First-principles data

TiMoCu in P4/nmm / PET-MAD-S 1.6 (machine-learned potential) / volume of the unit cell 87.13 Å³ / number of formula units Z 2
FeRuZrGe in F-43m / SevenNet-0 (machine-learned potential) / volume of the unit cell 236.6 Å³ / number of formula units Z 4 / volume per atom 14.79 Å³
InCdTlI3Br3 in P1 / MACE-MPA-0 (machine-learned potential) / volume of the unit cell (Z = 1) 364.4 Å³ / volume per atom 40.48 Å³
KLiZrO3 in Cmcm / r2SCAN meta-GGA / volume of the unit cell (24 atoms) 325.7 Å³ / volume per atom 13.57 Å³
VSe in P63/mmc / DFT (PBE) (remark: not the ground state) / volume of the unit cell (4 atoms) 71.36 Å³ / volume per atom 17.84 Å³
AlInBN3 in P3m1 / DFT (PBE) / volume of the unit cell (12 atoms) 129.4 Å³ / volume per atom 10.78 Å³
LuCaNO in Pmma / rev-vdW-DF2 / volume of the unit cell 128.7 Å³ / number of formula units Z 2
MnPSe3 in C2/m / rev-vdW-DF2 / volume of the unit cell 464.3 Å³ / number of atoms in the cell 20 / volume per atom 23.21 Å³
GeSi11 in P3m1 / GFN1-xTB (tight binding) / volume of the unit cell (12 atoms) 266.3 Å³ / volume per atom 22.19 Å³
beta-Sn in I4_1/amd / GFN1-xTB (tight binding) / volume of the unit cell 88.95 Å³ / number of atoms in the cell 4
GeBi2Sb2Se7 in P-3m1 / r2SCAN+rVV10 / volume of the unit cell (12 atoms) 324.4 Å³
Sb2SBr4 in P1 / r2SCAN+rVV10 / volume of the unit cell 213.9 Å³ / number of formula units Z 1
CuAl in P4/mmm / DFT (PBEsol) / volume of the unit cell (2 atoms) 25.97 Å³ / volume per atom 12.98 Å³
DyLuO4 in Cm / DFT (PBEsol) / volume of the unit cell (12 atoms) 147.9 Å³
PtSr3N2S2 in P-1 / r2SCAN meta-GGA / volume of the unit cell (Z = 1) 186.9 Å³
PdPtSi2 in Pmn2_1 / DFT (PBEsol) / volume of the unit cell 117.7 Å³ / number of formula units Z 2 / volume per atom 14.72 Å³